r²SCAN run on IrTiZn (space group Cmcm) finished: elastic modulus c11 = 332 GPa, elastic modulus c12 = 148 GPa, elastic modulus c13 = 148 GPa, elastic modulus c22 = 216 GPa, elastic modulus c23 = 137 GPa, elastic modulus c33 = 301 GPa
r²SCAN run on Na2O6Si2Zn (space group C2/c) finished: elastic modulus c44 = 24.5 GPa, elastic modulus c55 = 48.8 GPa, elastic modulus c66 = 37.4 GPa, elastic modulus c15 = 13.1 GPa, elastic modulus c25 = 22.0 GPa, elastic modulus c35 = 7.0 GPa
r²SCAN run on SrCaZnSi3 (space group Fmmm) finished: elastic modulus c44 = 40.9 GPa, elastic modulus c55 = 54.4 GPa, elastic modulus c66 = 41.1 GPa
r²SCAN run on O8Pb3Sr2 (space group C2/m) finished: elastic modulus c44 = 39.0 GPa, elastic modulus c55 = 43.3 GPa, elastic modulus c66 = 20.9 GPa, elastic modulus c15 = -3.9 GPa, elastic modulus c25 = -3.6 GPa, elastic modulus c35 = -12.3 GPa
r²SCAN run on SV (space group P-6m2) finished: elastic modulus c11 = 270 GPa, elastic modulus c12 = 56.7 GPa, elastic modulus c13 = 46.0 GPa, elastic modulus c33 = 371 GPa, elastic modulus c44 = 126 GPa
r2SCAN+U run on CoCuF7 (space group Imma) finished: elastic modulus c11 = 133 GPa, elastic modulus c12 = 50.8 GPa, elastic modulus c13 = 17.2 GPa, elastic modulus c22 = 122 GPa, elastic modulus c23 = 27.5 GPa, elastic modulus c33 = 16.2 GPa
r²SCAN run on LaInO3 (space group P21/m) finished: elastic modulus c46 = 9.0 GPa
r²SCAN run on MgP14Sn (space group Pnma) finished: elastic modulus c11 = 26.3 GPa, elastic modulus c12 = 7.1 GPa, elastic modulus c13 = 7.4 GPa, elastic modulus c22 = 173 GPa, elastic modulus c23 = 15.9 GPa, elastic modulus c33 = 33.9 GPa
r²SCAN run on Co4RuSc5 (space group P4/mmm) finished: elastic modulus c11 = 217 GPa, elastic modulus c12 = 50.7 GPa, elastic modulus c13 = 52.3 GPa, elastic modulus c33 = 215 GPa, elastic modulus c44 = 52.9 GPa, elastic modulus c66 = 66.6 GPa
r²SCAN run on C3ScTiW2 (space group Cm) finished: elastic modulus c11 = 323 GPa, elastic modulus c12 = 127 GPa, elastic modulus c13 = 175 GPa, elastic modulus c22 = 379 GPa, elastic modulus c23 = 83.3 GPa, elastic modulus c33 = 502 GPa
r²SCAN run on Nb2O13Te4 (space group P-1) finished: elastic modulus c24 = -12.5 GPa, elastic modulus c25 = 1.6 GPa, elastic modulus c26 = 7.0 GPa, elastic modulus c34 = -3.1 GPa, elastic modulus c35 = 7.1 GPa, elastic modulus c36 = -0.2 GPa
r²SCAN run on Ca2Ru7O18 (space group P-1) finished: elastic modulus c44 = 78.9 GPa, elastic modulus c55 = 56.2 GPa, elastic modulus c66 = 60.3 GPa, elastic modulus c14 = 13.6 GPa, elastic modulus c15 = -20.4 GPa, elastic modulus c16 = -9.8 GPa
r²SCAN run on Al3CTa5 (space group P63/mcm) finished: elastic modulus c11 = 364 GPa, elastic modulus c12 = 115 GPa, elastic modulus c13 = 107 GPa, elastic modulus c33 = 399 GPa, elastic modulus c44 = 134 GPa
r²SCAN run on AlIr3Y2 (space group R-3m) finished: elastic modulus c11 = 303 GPa, elastic modulus c12 = 99.2 GPa, elastic modulus c13 = 117 GPa, elastic modulus c33 = 276 GPa, elastic modulus c44 = 43.9 GPa, elastic modulus c14 = 8.7 GPa
r2SCAN+rVV10 run on CsRbSiTe3 (space group C2/m) finished: elastic modulus c11 = 23.0 GPa, elastic modulus c12 = 1.7 GPa, elastic modulus c13 = 10.1 GPa, elastic modulus c22 = 34.2 GPa, elastic modulus c23 = 4.9 GPa, elastic modulus c33 = 29.1 GPa
r2SCAN+rVV10 run on Au2BiCa2 (space group Cmmm) finished: elastic modulus c44 = 14.3 GPa, elastic modulus c55 = 23.0 GPa, elastic modulus c66 = 21.3 GPa
r²SCAN run on AgBiTi6 (space group Amm2) finished: elastic modulus c44 = 42.7 GPa, elastic modulus c55 = 25.2 GPa, elastic modulus c66 = 43.6 GPa
r²SCAN run on Ti4AgGa5 (space group P4/mmm) finished: elastic modulus c11 = 211 GPa, elastic modulus c12 = 57.5 GPa, elastic modulus c13 = 95.2 GPa, elastic modulus c33 = 170 GPa, elastic modulus c44 = 71.4 GPa, elastic modulus c66 = 54.1 GPa
r²SCAN run on GeNi2Sr (space group P63/mmc) finished: elastic modulus c11 = 196 GPa, elastic modulus c12 = 78.9 GPa, elastic modulus c13 = 24.0 GPa, elastic modulus c33 = 120 GPa, elastic modulus c44 = 15.9 GPa
r²SCAN run on Cu6Ga5Y3 (space group Immm) finished: elastic modulus c44 = 47.3 GPa, elastic modulus c55 = 55.7 GPa, elastic modulus c66 = 54.9 GPa
r2SCAN+rVV10 run on Cu2InTe2S (space group Cc) finished: elastic modulus c11 = 94.3 GPa, elastic modulus c12 = 48.2 GPa, elastic modulus c13 = 43.2 GPa, elastic modulus c22 = 97.2 GPa, elastic modulus c23 = 43.7 GPa, elastic modulus c33 = 96.9 GPa
r²SCAN run on B3H12NaZn (space group P21/c) finished: elastic modulus c11 = 17.9 GPa, elastic modulus c12 = 6.2 GPa, elastic modulus c13 = 7.7 GPa, elastic modulus c22 = 18.3 GPa, elastic modulus c23 = 4.7 GPa, elastic modulus c33 = 23.3 GPa
r²SCAN run on FeSi (space group P21/c) finished: elastic modulus c11 = 364 GPa, elastic modulus c12 = 134 GPa, elastic modulus c13 = 106 GPa, elastic modulus c22 = 419 GPa, elastic modulus c23 = 123 GPa, elastic modulus c33 = 259 GPa
r²SCAN run on AgIn6Sn (space group P-1) finished: elastic modulus c44 = 14.0 GPa, elastic modulus c55 = 2.9 GPa, elastic modulus c66 = 7.3 GPa, elastic modulus c14 = -0.9 GPa, elastic modulus c15 = 2.2 GPa, elastic modulus c16 = 2.2 GPa
r²SCAN run on Ba3CrN4 (space group Pnma) finished: elastic modulus c11 = 152 GPa, elastic modulus c12 = 59.6 GPa, elastic modulus c13 = 51.6 GPa, elastic modulus c22 = 86.3 GPa, elastic modulus c23 = 62.7 GPa, elastic modulus c33 = 117 GPa
r²SCAN run on Ga3La2Pd (space group Fmmm) finished: elastic modulus c44 = 39.0 GPa
r²SCAN run on Al2B28Ca (space group P1) finished: elastic modulus c11 = 423 GPa, elastic modulus c12 = 66.1 GPa, elastic modulus c13 = 80.0 GPa, elastic modulus c22 = 437 GPa, elastic modulus c23 = 62.4 GPa, elastic modulus c33 = 471 GPa
r2SCAN+U run on In2MnO6Sn (space group R3) finished: elastic modulus c15 = 0.6 GPa
r²SCAN run on Ag2AuY3 (space group P4/mmm) finished: elastic modulus c11 = 118 GPa, elastic modulus c12 = 61.7 GPa, elastic modulus c13 = 60.3 GPa, elastic modulus c33 = 114 GPa, elastic modulus c44 = 34.6 GPa, elastic modulus c66 = 34.3 GPa
r2SCAN+U run on NaMn6(P3O10)(P2O7)2 (space group P21/m) finished: elastic modulus c46 = 6.7 GPa
r²SCAN run on GeNbO6Sc (space group P42nm) finished: elastic modulus c11 = 283 GPa, elastic modulus c12 = 178 GPa, elastic modulus c13 = 146 GPa, elastic modulus c33 = 480 GPa, elastic modulus c44 = 98.0 GPa, elastic modulus c66 = 213 GPa
r²SCAN run on AuCu4Pt3 (space group I4/mmm) finished: elastic modulus c11 = 273 GPa, elastic modulus c12 = 161 GPa, elastic modulus c13 = 183 GPa, elastic modulus c33 = 212 GPa, elastic modulus c44 = 95.3 GPa, elastic modulus c66 = 80.8 GPa